Simulation summary

Rb₂Mo₃O₁₀ (space group C2/c, #15) | DFT (r2SCAN) | electronic permittivity 3.05 | ionic permittivity 4.66 | refractive index 1.75 | birefringence 0.084 | reflectance below the gap 0.074 | electronic polarisability 25.7 Å³ per formula unit
SrMnCoAs₂ (space group F222, #22) | hybrid DFT (HSE06) (remark: doubtful) | volume 22 Å³/atom
RhPS (space group R3, #146) | HSE06, on the structure from r2SCAN+rVV10 | electronic permittivity in HSE06 13.50
Ca₂PdGa₃Al₄ (space group P-4m2, #115) | DFT (r2SCAN) | shear modulus 36.2 GPa | Young's modulus 93.1 GPa | Poisson ratio 0.28 | density 4.30 g/cm³ | hydrostatic bulk modulus 71.6 GPa | universal anisotropy index 0.04
olivine Mg₂GeO₄, Al_Ge center | r2SCAN with HSE06 band edges (remark: further charges may be stable) | zero phonon line (electron capture at charge 0) 3.40 eV | relaxation energy (electron capture at charge 0) 1.33 eV | mean phonon energy (electron capture at charge 0) 64 meV | lower bound on the Huang Rhys factor (electron capture at charge 0) 20.6 | classical barrier to nonradiative capture (electron capture at charge 0) 0.80 eV | emission peak if radiative (electron capture at charge 0) 2.07 eV
YIn₃GaN₅ (space group R3m, #160) | PET-OMAD-S (machine-learned potential) (remark: without LO-TO splitting) | top optical phonon 638 cm-1
Ag₂CdGeTe₄ (space group I-4m2, #119) | DFT (r2SCAN) | net moment 0.0 μB/atom
RbLaGeO₄ (space group Pnma, #62) | r2SCAN+rVV10 | net moment 0.0 μB/atom